Calculated properties

crystal & space group & system & method & E_vac − E_VBM [eV] \\
\hline
AgCuS (silver copper sulfide) & #62 & (100) surface, t_film = 7.9 Å & r²SCAN & 3.46 \\
Al7S10 & R32 & (10-10) surface, ending in S (out of Al3S) over half a plane of S, Al (out of AlS), AlS2, S, S (out of AlS), half a plane of S, 3 Al (out of Al3S) and S, from the bulk band edges & HSE06 & 7.10 \\